DFT results

- monoclinic ordered AgTe0.5S1.5 in Cc, monoclinic, Nb incorporated on the Te sublattice, Δμ at the growth limit of lowest defect ΔHf: r2SCAN with HSE06 band edges defect formation energy E^f for a mid-gap Fermi level 1.32 eV
- La2MgPtO6 in P21/c, Li on Mg's site, in the growth that favours it most: r2SCAN with HSE06 band edges (remark: further charges may be stable) defect formation energy E^f for a mid-gap Fermi level -0.93 eV